Simulation summary

Q: What does r2SCAN meta-GGA give for Ni2B (I4/mcm)?
A: The share of sunlight that a flat surface absorbs is 41 %, the plasmonic quality −ε1/ε2 at 633 nm is 0.00, the reflectance at 633 nm is 54 %, the contrast of the reflectance between polarisations at 633 nm is 6 points and the ratio of the second-greatest to the greatest of the three principal plasma energies is 0.82.

Q: What does r2SCAN meta-GGA give for Cs2Ag2F9 (C2/m)?
A: The density is 3.65 g/cm³ and the cohesive energy is 2.90 eV/atom.

Task: estimate the r2SCAN meta-GGA result for GaAl2N3 (C222) (+3% (100) biaxial strain, out-of-plane dimension fixed).
Answer: mean electron effective mass 0.25 m_e

Task: estimate the r2SCAN meta-GGA result for TlAg4Te3 (P4/mmm).
Answer: density 7.80 g/cm³, energy above competing phases 18 meV/atom, cohesive energy 2.69 eV/atom and states at Fermi level 0.32 per eV per atom